{"compound": "ZrS₃", "space_group": "P2₁/m", "system": "300 K", "method": "r²SCAN+rVV10", "lattice thermal conductivity (κl) along [100] [W/(m·K)]": 12, "lattice thermal conductivity along the b axis [W/(m·K)]": 23, "lattice thermal conductivity along the c axis [W/(m·K)]": 1.9}
{"compound": "monoclinic WO₃", "space_group": "P2₁/c", "system": "600 K", "method": "DFT-r2SCAN", "lattice thermal conductivity (κl) along [100] [W/(m·K)]": 5.4, "lattice thermal conductivity along the b axis [W/(m·K)]": 3.4, "lattice thermal conductivity along the c axis [W/(m·K)]": 4.0}
{"compound": "orthorhombic Y₂TiO₅", "system": "600 K", "method": "DFT-r2SCAN", "lattice heat conductivity [W/(m·K)]": 4.2, "κL (isotopically pure) [W/(m·K)]": 4.2, "κ_lat (grain size 100 nm) [W/(m·K)]": 3.1, "lattice contribution to the thermal diffusivity [mm²/s]": 1.4, "ρc_v [MJ/(m³ K)]": 2.87, "heat-capacity-weighted anharmonic phonon linewidth as a percentage of frequency": 4.4}
{"compound": "Ba₃ScRhO₆", "space_group": "R-3c", "system": "600 K", "method": "DFT-r2SCAN", "lattice thermal conductivity (κl) along [100] [W/(m·K)]": 2.3, "lattice thermal conductivity along the b axis [W/(m·K)]": 2.3, "lattice thermal conductivity along the c axis [W/(m·K)]": 4.7}
{"compound": "HfTeSe", "space_group": "C2/m", "system": "300 K", "method": "r²SCAN+rVV10", "lattice thermal conductivity (κl) along [100] [W/(m·K)]": 2.4, "lattice thermal conductivity along the b axis [W/(m·K)]": 8.5, "lattice thermal conductivity along the c axis [W/(m·K)]": 7.0}
{"compound": "Ca2Zr7O16", "space_group": "R-3", "system": "at 600 K", "method": "DFT-r2SCAN", "lattice thermal conductivity (κl) along [100] [W/(m·K)]": 2.8, "lattice thermal conductivity along the b axis [W/(m·K)]": 2.8, "lattice thermal conductivity along the c axis [W/(m·K)]": 2.7}
{"compound": "Ga₂TeSe₄", "space_group": "I4/m", "system": "600 K", "method": "r²SCAN+rVV10", "lattice thermal conductivity (κl) along [100] [W/(m·K)]": 1.9, "lattice thermal conductivity along the b axis [W/(m·K)]": 1.9, "lattice thermal conductivity along the c axis [W/(m·K)]": 3.0}
{"compound": "BiNiTaO6", "space_group": "P42nm", "system": "at 300 K", "method": "r²SCAN+U", "lattice thermal conductivity (κl) along [100] [W/(m·K)]": 8.4, "lattice thermal conductivity along the b axis [W/(m·K)]": 8.4, "lattice thermal conductivity along the c axis [W/(m·K)]": 7.5}
{"compound": "BaNi₂Sn₂O₇", "space_group": "I4/mmm", "system": "300 K", "method": "r²SCAN+U", "lattice thermal conductivity (κl) along [100] [W/(m·K)]": 7.1, "lattice thermal conductivity along the b axis [W/(m·K)]": 7.1, "lattice thermal conductivity along the c axis [W/(m·K)]": 4.1}
{"compound": "Ba₄NiO₆", "space_group": "R-3c", "system": "300 K", "method": "r²SCAN+U", "lattice thermal conductivity (κl) along [100] [W/(m·K)]": 2.9, "lattice thermal conductivity along the b axis [W/(m·K)]": 2.9, "lattice thermal conductivity along the c axis [W/(m·K)]": 3.3}
{"compound": "BaZrGe₂O₇", "space_group": "C2", "system": "300 K", "method": "DFT-r2SCAN", "lattice heat conductivity [W/(m·K)]": 3.9, "κL (isotopically pure) [W/(m·K)]": 3.9, "κ_lat (grain size 100 nm) [W/(m·K)]": 2.9, "lattice contribution to the thermal diffusivity [mm²/s]": 1.8, "ρc_v [MJ/(m³ K)]": 2.16, "heat-capacity-weighted anharmonic phonon linewidth as a percentage of frequency": 2.0}
{"compound": "Ga2CrS4", "space_group": "P-1", "system": "at 600 K", "method": "r²SCAN+rVV10", "lattice thermal conductivity (κl) along [100] [W/(m·K)]": 6.6, "lattice thermal conductivity along the b axis [W/(m·K)]": 5.3, "lattice thermal conductivity along the c axis [W/(m·K)]": 1.0}
{"compound": "Cu4ZnFeGe2S8", "space_group": "Amm2", "system": "at 600 K", "method": "DFT-r2SCAN", "lattice heat conductivity [W/(m·K)]": 3.9, "κL (isotopically pure) [W/(m·K)]": 3.9, "κ_lat (grain size 100 nm) [W/(m·K)]": 2.3, "lattice contribution to the thermal diffusivity [mm²/s]": 1.8, "ρc_v [MJ/(m³ K)]": 2.18, "heat-capacity-weighted anharmonic phonon linewidth as a percentage of frequency": 5.5}
{"compound": "CeS2", "space_group": "Pnma", "system": "at 600 K", "method": "DFT-r2SCAN", "lattice thermal conductivity (κl) along [100] [W/(m·K)]": 1.5, "lattice thermal conductivity along the b axis [W/(m·K)]": 1.2, "lattice thermal conductivity along the c axis [W/(m·K)]": 1.6}
{"compound": "La₂CoGeO₆", "space_group": "P2₁/c", "system": "600 K", "method": "r²SCAN+U", "lattice heat conductivity [W/(m·K)]": 2.4, "κL (isotopically pure) [W/(m·K)]": 2.4, "κ_lat (grain size 100 nm) [W/(m·K)]": 2.0, "lattice contribution to the thermal diffusivity [mm²/s]": 0.74, "ρc_v [MJ/(m³ K)]": 3.25, "heat-capacity-weighted anharmonic phonon linewidth as a percentage of frequency": 6.3}
{"compound": "KHoBeF₆", "space_group": "P2₁/m", "system": "300 K", "method": "DFT-r2SCAN", "lattice heat conductivity [W/(m·K)]": 1.3, "κL (isotopically pure) [W/(m·K)]": 1.3, "κ_lat (grain size 100 nm) [W/(m·K)]": 1.2, "lattice contribution to the thermal diffusivity [mm²/s]": 0.48, "ρc_v [MJ/(m³ K)]": 2.60, "heat-capacity-weighted anharmonic phonon linewidth as a percentage of frequency": 6.1}